Calculations on Co3Si (P63/mmc) (+1.2% uniaxial strain along [0001]) with PET-MAD-S 1.6 (machine-learned potential) (remark: without LO-TO splitting) yield a top zone-centre optical mode of 370 cm^-1.

Calculations on CaCoF6 (R-3m) (on the lattice of BaCoF6) with PBEsol (remark: doubtful; without LO-TO splitting) yield a top zone-centre optical mode of 575 cm^-1.

With PET-OMat-S (machine-learned potential), we obtain for Cd₁₂V (Im3̄) (remark: without LO-TO splitting) a top zone-centre optical mode of 161 cm^-1.

With r2SCAN+rVV10, we obtain for ZrV2S4Se2 (P-3m1) (-1.5% biaxial strain in the (0001) plane) (remark: without LO-TO splitting) a top zone-centre optical mode of 393 cm^-1.